Simulation summary

r²SCAN, harmonic run on MgZn2P2 in P-3m1 finished: ratio of the lowest phonon gap's upper edge to its lower (1 if there is no gap) by r2SCAN = 1, zero-point energy by r2SCAN = 35.9 meV per atom, vibrational entropy at 298 K by r2SCAN = 153.5 J/(mol K)
PBEsol+DMFT run on LaTi3 in No. 65, lattice fixed to that of LaSc3 finished: electronic heat capacity coefficient γ = 36.772 mJ/(mol K²)
r2SCAN run on Mn (manganese) in No. 225 finished: mean linear thermal expansion coefficient at 300 K = 8.830 10⁻⁶/K, mean Grüneisen parameter at 300 K = 2.146, heat capacity at constant pressure at 300 K = 24.39 J/(mol K), entropy at 298.15 K = 29.07 J/(mol K) [measured: Mn (I-43m): Grüneisen parameter = 2.42 (expansion); Mn (Solid I): heat capacity = 6.29 cal/(mol K) (298 K), standard entropy = 7.65 cal/(mol K) (298 K); Mn (cubic): linear thermal expansion coefficient = 22 10⁻⁶/K (293 to 313 K)]
r2SCAN run on In5S5Br in No. 31 finished: isochoric heat capacity (50 K) = 102 J/(mol K), isochoric heat capacity (100 K) = 179 J/(mol K), isochoric heat capacity (200 K) = 240 J/(mol K), isochoric heat capacity (298 K) = 257 J/(mol K), isochoric heat capacity (600 K) = 270 J/(mol K), isochoric heat capacity (1000 K) = 273 J/(mol K)